[r2SCAN meta-GGA] Ba5InGa2 in I4/mcm, tetragonal: saturation magnetization = 0.023 T, spin polarization at the Fermi level = 74 %
[r2SCAN+rVV10] V4SiTe8 in F-43m, cubic: saturation magnetization = 0.27 T, spin polarization at the Fermi level = 94 %
[r2SCAN meta-GGA] Sr2HfRuO6 in Fm-3m: saturation magnetization = 0.18 T, spin polarization at the Fermi level = -100 %
[r2SCAN+U] Rb3Ca2UO6 in C2/m, monoclinic: saturation magnetization = 0.056 T
[r2SCAN meta-GGA] Ag3Cr2O8 in Cmce, orthorhombic: saturation magnetization = 0.063 T, spin polarization at the Fermi level = -54 %
[r2SCAN+rVV10] MnSbTe4 in C2/m, monoclinic: saturation magnetization = 0.20 T, spin polarization at the Fermi level = 22 %
[r2SCAN meta-GGA] La6CO2N2 in C2/m, monoclinic: saturation magnetization = 0.063 T, spin polarization at the Fermi level = 3 %
[r2SCAN meta-GGA] W2Co3Si in P63/mmc: saturation magnetization = 0.13 T, spin polarization at the Fermi level = -18 %
[r2SCAN meta-GGA] MnCoAs2 in P-3m1, trigonal: saturation magnetization = 0.81 T, spin polarization at the Fermi level = 52 %
[r2SCAN+U] Cs2Mn3ScF12 in R-3m, rhombohedral: saturation magnetization = 0.53 T
[r2SCAN meta-GGA] KLi4Ag3Cl12 in Im-3, cubic: saturation magnetization = 0.055 T, spin polarization at the Fermi level = 100 %
[r2SCAN meta-GGA] CrFe3Ni12 in P4/mmm: saturation magnetization = 1.36 T, spin polarization at the Fermi level = -6 %